Calculated properties

With PET-OMat-S (machine-learned potential), we obtain for Hf6MoGa2 (space group P-62m) a volume of the unit cell of 182.3 Å³, a number of atoms in the cell of 9 and a volume per atom of 20.25 Å³.
Calculations on PdAu (space group P4/nmm) with SevenNet-l3i5 (machine-learned potential) yield a volume of the unit cell of 66.95 Å³ and a number of atoms in the cell of 4.
With PBEsol, we obtain for Au₆Bi₃Te₂Se (space group Cm) a unit cell volume of 569.6 Å³, a number of atoms in the cell of 24 and a volume per atom of 23.73 Å³.
With r2SCAN, we obtain for Ca₄LaIr (space group I4/m) a volume of the unit cell (Z = 2) of 453.8 Å³.
Calculations on MgHf2Ni4Al (space group P312) with PBEsol yield a cell volume (Z = 3) of 345.7 Å³ and a volume per atom of 14.40 Å³.
Calculations on SnC (tin carbide) (space group R3m) with r²SCANh yield a conventional cell volume (hexagonal axes, 174 atoms) of 2770 Å³.
With r2SCAN, we obtain for Y₂InSi₂ (space group P4/mbm) a conventional cell volume (10 atoms) of 217.7 Å³.
Calculations on Ti₂Te (space group P6₃/mmc) with PBEsol yield a cell volume of 116.5 Å³ and a number of atoms in the cell of 6.
With HSE06, we obtain for Bi₈In₃GaNb₄O₂₈ (space group P2/m) a cell volume of 598.4 Å³ and a number of atoms in the cell of 44.
Calculations on Cd4Zn2SeS3Te2 (space group C2) with r2SCAN yield a conventional cell volume (Z = 2) of 642.0 Å³.
Calculations on RbAgAl2I8 (space group P-3) with r²SCAN+rVV10 yield a volume of the unit cell (12 atoms) of 470.3 Å³ and a volume per atom of 39.19 Å³.
Calculations on Nb₅W (space group P4/mmm) with r2SCAN yield a cell volume of 105.5 Å³ and a number of atoms in the cell of 6.